First-principles data

O₉Pb₃SnTi₂ (P4mm) / DFT (r2SCAN) / volume of the conventional unit cell (15 atoms) 195.2 Å³
Ba₄O₈PbSn (Cmmm) / SevenNet-l3i5 (machine-learned potential) / volume of the unit cell (28 atoms) 498.2 Å³
BiIn₂Sb (P-4m2) / DFT (PBEsol) / cell volume 145.1 Å³ / number of formula units Z 1
AlLiO₂ (R-3m) / DFT (PBE) / conventional cell volume (hexagonal axes, Z = 3) 120.6 Å³
ordered K₁.₅Na₁.₅Cu₃As₂ (Cm) / PET-OMat-S (machine-learned potential) / unit cell volume (32 atoms) 730.6 Å³
CdPbPt (P-43m) / SevenNet-l3i5 (machine-learned potential) / unit cell volume (Z = 4) 297.9 Å³
HgZn7S4Se4 (P3m1) / DFT (r2SCAN) / volume of the conventional unit cell (16 atoms) 349.6 Å³
Cs₃F₅Pd (P4/mbm) / DFT (r2SCAN) / unit cell volume 411.7 Å³ / number of atoms in the cell 18